Computed values

formula, space group, theory, result
CdO, P63/mmc, HSE12s, volume of the unit cell 61.27 Å³; number of atoms in the cell 4; volume per atom 15.32 Å³
MgTaRh2, Fm-3m, r²SCAN, volume of the unit cell (16 atoms) 244.1 Å³
Cs5TlSc2(BO3)4, P1, r²SCAN, volume of the unit cell 465.8 Å³; number of formula units Z 1
SrRuSn2, Cmcm, r²SCAN, volume of the unit cell (Z = 4) 390.7 Å³; volume per atom 24.42 Å³